Sr2Pd4Sn3 [Cmce] by r2SCAN -> average Bader volume per Sr atom 18.5 Å^3, average Bader volume per Pd atom 22.7 Å^3, average Bader volume per Sn atom 23.3 Å^3
NaTl2MgBr5 [Cmc21] by r2SCAN+rVV10 -> average Bader volume per Na atom 10.0 Å^3, average Bader volume per Tl atom 31.8 Å^3, average Bader volume per Mg atom 6.2 Å^3, average Bader volume per Br atom 38.7 Å^3